r2SCAN with spin–orbit coupling predicts that delafossite CuGaO2 (remark: The undoped crystal's own electrons and holes change the coefficient by 10 μV/K or more up to 10¹⁸ per cm³ at 900 K, and the second set's often at heavier doping and lower temperature too. Those values hang on the gap, and on giving electrons and holes the same relaxation time. r2SCAN usually makes a gap too narrow. HSE06 gives these bands a gap of 2.43 eV) has a Seebeck coefficient at zero doping and 900 K with 1/τ(E) ∝ DOS(E) of -680 μV/K.
r2SCAN+rVV10 gives Ni2Te (P-3m1) a bare Drude plasma energy of 3.85 eV, a minimum principal-axis bare plasma energy ħω_p,min of 1.45 eV, an energy of the lowest plasmon mode of 16.85 eV, a localized surface plasmon resonance quality factor −ε1/ε2 at 633 nm of 0.03, a solar absorptance at zero transmittance of 45 % and a luminous transmittance T_lum for a 10 nm thin film of 30 %.
r2SCAN+rVV10 gives C10H10F6O (#2) a zz component of the O electric-field-gradient tensor in its principal axis system of -17.3 ×10²¹ V/m², an EFG asymmetry (O) of 0.30, an abs(CQ) for O of 10.7 MHz and an O NQR frequency ν_NQR (highest line) of 3.16 MHz.
r2SCAN+U gives Hg2Mn3O8 (#12) (at 600 K) a 50% thermal conductivity accumulation frequency at 100 nm grain size of 81 cm^-1 and a 90% thermal conductivity accumulation frequency at 100 nm grain size of 392 cm^-1.
r2SCAN meta-GGA gives Ir2MoRh6 (#12) a zz component of the Mo electric-field-gradient tensor in its principal axis system of 2.12 ×10²¹ V/m², an EFG asymmetry (Mo) of 0.26, an abs(CQ) for Mo of 1.13 MHz and a Mo NQR frequency ν_NQR (highest line) of 0.333 MHz.
r2SCAN meta-GGA predicts that CGaV2 MAX phase has an electronic density of states at the Fermi level N(EF) of 0.58 per eV per atom.
r2SCAN+rVV10 predicts that cubic YAg(111) with a tetragonal In(101) overlayer has an interfacial work of separation of 2.25 J/m2, a minimum interfacial distance of 3.02 Å and a work function difference (film minus the substrate) of 1.34 eV.
r2SCAN meta-GGA predicts that 6H-SiC (P63mc) has a temperature derivative of the valence band maximum energy at 300 K without thermal expansion of 0.11 meV/K, a fixed-lattice zero-point renormalisation of the valence band edge of 113 meV and a VB edge energy shift ΔEv at 300 K excluding lattice expansion of 129 meV.
r2SCAN meta-GGA gives the (11-20) facet of AgCu2Ni (#160) (7.9 Å film) a work function φ of 4.2 eV.
r2SCAN meta-GGA gives AlNiZnZr (#216) an absorption cross section per particle volume (C_abs/V) for a small sphere immersed in water, 400 to 700 nm of 11 μm²/μm³ and an absorption cross section per particle volume (C_abs/V) for a small sphere immersed in water, 700 to 1350 nm of 4.9 μm²/μm³.
r2SCAN with HSE06 band edges gives a Sn vacancy (V_Sn) in ordered ZnSn0.5Si0.5As2 (#82) (remark: further charges may be stable) a trap level Et − Ev (+1/+2) of 0.31 eV, a trap depth Ec − Et (+1/+2) of 1.05 eV, a trap level Et − Ev (0/+1) of 0.46 eV, a trap depth Ec − Et (0/+1) of 0.91 eV, a trap level Et − Ev (−3/0) of 1.00 eV and a trap depth Ec − Et (−3/0) of 0.37 eV.
HSE06 hybrid DFT predicts that Fe2Li2O12W3 (#60) has a calculated minimum direct band gap of 3.16 eV.
r2SCAN meta-GGA predicts that the (010) surface of Ag2CuPSe4 (Pmn21) has a specific surface energy of 0.1 J/m2.
r2SCAN meta-GGA predicts that Mo3Nb3W2 (#71) has a calculated band-gap energy of 0.0 eV.
HSE06 with spin–orbit coupling predicts that holes in fluorite-type F2Ra has a peak τ-scaled power factor σS²/τ at 300 K of 21 ×10¹⁰ W/(m K² s), a peak τ-scaled power factor σS²/τ at 600 K of 24 ×10¹⁰ W/(m K² s) and a peak τ-scaled power factor σS²/τ at 900 K of 21 ×10¹⁰ W/(m K² s).
r2SCAN meta-GGA gives Mg2CdO3 (P-3m1) a hole eff. mass (ab plane) of 2.8 m_e and a c-axis hole effective mass of 1.2 m_e.
HSE06 with spin–orbit coupling predicts that holes in I2Sn (#12) has a thermopower at 900 K for a doping level of 1e+18 cm⁻³ of 677 μV/K, a thermopower at 900 K for a doping level of 1e+19 cm⁻³ of 479 μV/K, a thermopower at 900 K for a doping level of 1e+20 cm⁻³ of 284 μV/K and a thermopower at 900 K for a doping level of 1e+21 cm⁻³ of 103 μV/K.
HSE06 hybrid DFT predicts that CaHgO2 (#166) has a lattice thermal conductivity along the a axis at 300 K from the Boltzmann transport equation with HSE06 of 11.67 W m-1 K-1, a lattice thermal conductivity along the b axis at 300 K from the Boltzmann transport equation with HSE06 of 11.67 W m-1 K-1, a BTE-predicted c-direction phonon thermal conductivity κph at 300 K in HSE06 of 18.49 W m-1 K-1, a phonon mean free path at 50% cumulative lattice thermal conductivity at 300 K (BTE, HSE06) of 49.9 nm, a mean lattice contribution to the thermal conductivity at 300 K with all elements monoisotopic (Boltzmann equation, HSE06) of 14.13 W m-1 K-1 and a relative contribution of four-phonon processes to the scattering of heat-carrying modes at 300 K, from the Boltzmann transport equation with HSE06 of 5.6 %.
DFT (PBEsol) gives CuScTe2 (#166) (remark: without LO-TO splitting) a highest optical phonon frequency at Γ of 221 cm^-1.
r2SCAN meta-GGA gives Cu2MnCr3Se8 (R-3m) (at 600 K) a frequency at which the normalised accumulated lattice thermal conductivity reaches 50% of 45 cm^-1 and a frequency at which the normalised accumulated lattice thermal conductivity reaches 90% of 105 cm^-1.
HSE06 hybrid DFT gives substitutional Nb on the Te site (Nb_Te) in F2O3Te2 (#2) (site 2i at 0.12 0.4 0.22) a trap level Et − Ev (0/+1) of 3.26 eV, a trap depth Ec − Et (0/+1) of 1.40 eV, a trap level Et − Ev (−1/0) of 3.31 eV and a trap depth Ec − Et (−1/0) of 1.35 eV.
DFT (PBEsol) gives AgRhSi2 (#11) a ⟨dNN⟩ (Ag site, 13-fold coordination) of 2.980 Å.
r2SCAN meta-GGA gives AlCuSTe (#24) a hole effective mass along [100] of 0.61 m_e, a hole eff. mass (b direction) of 0.83 m_e and a c-axis hole effective mass of 1.9 m_e.
r2SCAN+rVV10 gives the (110) facet of ordered CdSnSb1.5P0.5 (#5) (outermost layer Cd, subsurface P) a work function φ of 4.9 eV.
r2SCAN+rVV10 with HSE06 band edges predicts that tetragonal SnF4(001)/monoclinic Ca3WO6(001) has a band offset VBM(film) − VBM(substrate) of -4.44 eV and a band offset CBM(film) − CBM(substrate) of -3.52 eV.
r2SCAN meta-GGA predicts that Al3Pd2Y (#191) has an elastic stiffness C11 of 205 GPa, an elastic stiffness C12 of 70.1 GPa, an elastic stiffness C13 of 77.2 GPa, an elastic stiffness C33 of 261 GPa and an elastic stiffness C44 of 72.6 GPa.
HSE06 with spin–orbit coupling gives electrons in GeTe (#62) a peak relaxation-time-normalized power factor at 600 K with S at least 100 μV K⁻¹ in absolute value of 23 ×10¹⁰ W/(m K² s) and a peak relaxation-time-normalized power factor at 900 K with S at least 100 μV K⁻¹ in absolute value of 52 ×10¹⁰ W/(m K² s).
r2SCAN meta-GGA gives CaIn3 (P63/mmc) a reflection dip wavelength λ_dip of 390 nm and a dip reflectivity R_dip of 65 %.
r2SCAN+rVV10 with HSE06 band edges gives Mg on Sc's site in BaAgScSe3 (P21/m) (in the growth that favours it most) a formation energy in the 0 charge state with the Fermi level at the valence band maximum of 0.70 eV and a formation energy in the -1 charge state with the Fermi level at the valence band maximum of 0.73 eV.
r2SCAN meta-GGA gives Al2Ga6Sc (#14) an electronic density of states at the Fermi level N(EF) of 0.31 per eV per atom.
r2SCAN meta-GGA gives Ni3Se4Tl2 (#69) an average phonon frequency of the Tl atoms of 33 cm^-1, an average phonon frequency of the Ni atoms of 184 cm^-1 and an average phonon frequency of the Se atoms of 149 cm^-1.
DFT (PBEsol) predicts that AgLiNaSb (#186) (+1% biaxial strain in the (0001) plane, other dimensions held) has a lowest zone-centre optic mode frequency (negative when imaginary) of 35.95 cm^-1.